formula	symmetry	system	method	remark	result
Ca₂LaZn	I4/mmm	-	r²SCAN	metallic, and in good metals electrons carry most of the heat	ratio of bulk to shear moduli (K/G) 1.56; longitudinal sound velocity 3.82 km/s; shear wave velocity 2.25 km/s; average speed of sound 2.49 km/s; Debye temperature 229 K; minimum lattice thermal conductivity 0.44 W m⁻¹ K⁻¹
Sr3Co2O5Cl2	Imm2	-	r2SCAN+U	-	c-axis electron effective mass 2.0 m₀; electron effective mass me* along the a direction 7.3 m₀
Li6TeO6	R-3	-	r²SCAN	-	ratio of bulk to shear moduli (K/G) 1.19; longitudinal sound velocity 5.65 km/s; shear wave velocity 3.56 km/s; average speed of sound 3.92 km/s; Debye temperature 549 K; minimum lattice thermal conductivity 1.6 W m⁻¹ K⁻¹
Rb₂Cr₂O₇	C2/c	-	r²SCAN	-	elastic constant C11 40.7 GPa; elastic constant C12 9.0 GPa; elastic constant C13 12.5 GPa; elastic constant C22 38.4 GPa; elastic constant C23 8.0 GPa; elastic constant C33 43.6 GPa
PdGe64	R-3m	interstitial Cl	the study of a defect (r2SCAN, against HSE06's band edges)	-	defect formation energy at mid-gap under the most favorable growth conditions 2.85 eV; midgap interstitial formation energy E_form relative to the elemental phase 1.48 eV
MgZn(SO4)2	P21/c	-	r²SCAN	has imaginary modes; without LO-TO splitting	maximum zone-center phonon frequency (no LO-TO splitting) 1240 cm^-1
ZrAuCuIn	F-43m	-	rev-vdW-DF2	-	V/N 18.2 Å³ per atom
CaMo₅O₈	P2₁/c	-	r2SCAN+U	-	E_hull 228 meV per atom; volumetric mass density 6.08 g/cm³
Li₂YPaSe₄	P2/m	-	r²SCAN	-	largest sphere-integrated spin magnetic moment 1.29 μB
NbNF₂	Pbca	-	r2SCAN+rVV10	-	V/N 13.2 Å³ per atom
CuAu3	I4/mmm	-	r²SCAN	-	average imaginary part of the interband relative permittivity (800–2500 nm) 19
AuAsO₃	C2/m	-	r²SCAN	-	reflectance at a wavelength of 450 nm 19 %; reflectance at a wavelength of 550 nm 17 %; reflectance at a wavelength of 633 nm 16 %; reflectance at a wavelength of 650 nm 16 %